First-principles data

Si4C (Cm), neutral Si vacancy (site 1 of 8), 30-atom cell
functional: PBEsol
mean outward relaxation of the nearest neighbours around the defect: -0.481 Å
displacement d_max of the most displaced host atom: 0.516 Å

Mn3Co2Ni7 (P2/m, No. 10), neutral V_Ni (site 5 of 5), 24-atom host supercell
functional: r2SCAN
mean outward relaxation of the nearest neighbours around the defect: -0.007 Å
displacement d_max of the most displaced host atom: 0.101 Å

Ga3P2As (Cm, No. 8), neutral Ga_As (site 1 of 2), 36-atom host supercell
functional: r2SCAN
mean outward relaxation of the nearest neighbours around the defect: 0.001 Å
displacement d_max of the most displaced host atom: 0.106 Å

GeSc2Se2Te2 (R3m, No. 160), neutral Se_Ge, 28-atom host supercell
functional: rVV10
mean outward relaxation of the nearest neighbours around the defect: 0.248 Å
displacement d_max of the most displaced host atom: 0.272 Å